Compound; Space group; Method; Result
Ce2HfO6; I4/mmm, no. 139; GGA-PBEsol; volume of the unit cell (Z = 2) 219.9 Å³
ordered CdS0.6Te0.4; Imm2, no. 44; r²SCAN; "volume of the unit cell 579.4 Å³; number of atoms in the cell 20"